DFT results

Crystal	Space group	Case	Functional	Remark	Result	experiment
monoclinic LaVO$_{4}$ (lanthanum orthovanadate)	No. 14	vacancy on the vanadium sublattice ($\mathrm{v_{V}}$)	r2SCAN with HSE06 band edges	-	(+2/+1) thermodynamic transition level below the conduction band edge 2.98 eV; (+1/0) thermodynamic transition level below the conduction band edge 2.83 eV; (0/-2) thermodynamic transition level above the valence band edge 2.79 eV; (0/-2) thermodynamic transition level below the conduction band edge 2.37 eV	-
orthorhombic Ba$_{2}$CrS$_{4}$	No. 62	-	r2SCAN+rVV10 and HSE06	-	static k value 15.6	-
orthorhombic YInSe$_{2}$	No. 38	-	DFT-r2SCAN	-	frequency of the lowest Γ-point optical mode (negative values denote imaginary frequencies) 29.14 cm⁻¹	-
monoclinic NiRuSi$_{2}$	No. 4	-	DFT-r2SCAN	-	11 component of the elastic stiffness tensor in Voigt notation 367 GPa; 12 component of the elastic stiffness tensor in Voigt notation 174 GPa; 13 component of the elastic stiffness tensor in Voigt notation 157 GPa; 22 component of the elastic stiffness tensor in Voigt notation 350 GPa; 23 component of the elastic stiffness tensor in Voigt notation 173 GPa; 33 component of the elastic stiffness tensor in Voigt notation 351 GPa	-
hexagonal CaNi$_{2}$Al$_{3}$	No. 191	-	DFT-r2SCAN	-	width of the hyperbolic frequency range 0.00 eV; average imaginary part of the interband relative permittivity (800–2500 nm) 46	-
cubic Mn$_{2}$RuSi	No. 216	-	DFT-r2SCAN	-	average on-site force constant of Mn 167 N/m; average on-site force constant of Ru 162 N/m; average on-site force constant of Si 128 N/m	-
monoclinic CuB₂C₈N₈	C2/m, No. 12	-	r2SCAN+rVV10	-	number of 3d electrons per copper atom in filled states 9.2; band center ε_3d − E$_{VBM}$ of occupied Cu states -2.29 eV; number of 2p electrons per boron atom in filled states 2.3; band center ε_2p − E$_{VBM}$ of occupied B states -6.55 eV; number of 2p electrons per carbon atom in filled states 2.5; band center ε_2p − E$_{VBM}$ of occupied C states -3.90 eV	-
tetragonal Sr$_{3}$Ti$_{2}$O$_{7}$(001) covered by 3C-Ag(100)	-	-	r2SCAN+rVV10	this method failed a lab check: work of separation	interfacial work of separation 0.692 J/m²	-
cubic ordered Mg$_{0.75}$Zn$_{0.25}$O	No. 221	N atom occupying an O lattice site (NO), Wyckoff position 3d (0.5, 0, 0)	r2SCAN with HSE06 band edges	-	(0/-1) thermodynamic transition level above the valence band edge 1.61 eV; (0/-1) thermodynamic transition level below the conduction band edge 2.59 eV	-
monoclinic NaMn$_{5}$Cl$_{12}$	No. 12	-	r2SCAN+U+rVV10 shifted to the HSE06 gap	-	theoretical optical absorption onset relative to E$_{g}$ 0.02 eV; direct absorption edge (α = 10 μm⁻¹) 0.62 eV; direct contribution to the absorption coefficient at 589 nm 1.7 per μm; maximum theoretical PV efficiency for a 0.5-micrometer-thick absorber (direct absorption only) 13.0 %	-
trigonal Ba$_{3}$YFe$_{2}$O$_{8}$	No. 164	-	r2SCAN+U	-	D$_{calc}$ 5.32 g/cm³	-
Hg4BeSe5	I-4	interstitial B	r2SCAN+rVV10	-	relaxation volume of one B interstitial 3.6 Å³; B-induced change in net cell magnetic moment (one atom added) 0.00 μB	-
tetragonal ordered YZn$_{2}$Ga$_{1.5}$Al$_{0.5}$	No. 115	-	DFT-r2SCAN	-	heat of formation -0.50 eV atom⁻¹	-
rhombohedral InF$_{3}$ (indium trifluoride)	No. 167	structure from r2SCAN relaxation	DFT-HSE06	-	theoretical energy band gap 6.44 eV	band gap = 8.2 eV
tungstenite (tungsten(IV) sulfide)	No. 194	interstitial H ($\mathrm{H_{i}}$), in the growth environment that most promotes this defect	r2SCAN+rVV10 with HSE06 band edges	-	defect formation energy ΔH$_{D}$,q (q = +1, E$_{F}$ = E$_{V}$) 1.55 eV; defect formation energy ΔH$_{D}$,q (q = 0, E$_{F}$ = E$_{V}$) 2.56 eV; defect formation energy ΔH$_{D}$,q (q = -1, E$_{F}$ = E$_{V}$) 4.28 eV	-
MgZrNi2	Fm-3m	-	DFT-r2SCAN	-	11 component of the elastic stiffness tensor in Voigt notation 186 GPa; 12 component of the elastic stiffness tensor in Voigt notation 99.3 GPa; 44 component of the elastic stiffness tensor in Voigt notation 67.5 GPa	-
orthorhombic Sc$_{2}$RuP	No. 38	-	DFT-PBEsol	-	frequency of the lowest Γ-point optical mode (negative values denote imaginary frequencies) 97.43 cm⁻¹	-
orthorhombic CaMg$_{14}$FeO$_{16}$	No. 47	-	r2SCAN+U	-	VB1–VB2 splitting in the spin channel of the VBM 0.78 eV	-
SbSe2	Cmcm	-	r2SCAN+rVV10	-	first-neighbor distance r(Sb–Se) 2.80 Å; first-neighbor distance r(Se–Se) 2.83 Å	-
cubic ZrIrBi	No. 216	-	DFT-r2SCAN	-	isochoric specific heat capacity (298 K) 0.146 J g⁻¹ K⁻¹	-
monoclinic AuBi$_{2}$Sb$_{2}$	No. 12	-	r2SCAN+rVV10	-	unscreened free-carrier plasma energy ħω_p 8.11 eV; lowest of the three principal unscreened plasma energies 7.42 eV; energy of the lowest plasmon mode 15.05 eV; localised surface plasmon Q factor (−ε$_{1}$/ε$_{2}$) for 633 nm light 2.9; solar absorptance at zero transmittance 10 %; VLT (10 nm film) 19 %	-
BaBe2Si2O7	Pmn21	Al on Be's site, in the growth that favours it most	r2SCAN with HSE06 band edges	-	formation energy for E$_{F}$ in the middle of the band gap -0.08 eV	-
Pt5AlSb	P4/mmm	-	DFT-r2SCAN	-	size of the Sb NMR quadrupolar coupling C$_{Q}$ 38.1 MHz; maximum antimony nuclear quadrupole resonance (NQR) frequency 11.4 MHz	-
triclinic K$_{4}$CuP$_{2}$S$_{8}$	No. 2	-	DFT-HSE06	-	maximum absolute local magnetic moment on Cu (atomic-sphere integration) 0.46 μB	-